Formula & Symmetry & Method & Unit cell volume (Z = 4) [Å³] \\
\hline
CuAgAl$_2$Te$_4$ & Ama2 & r2SCAN & 936.5 \\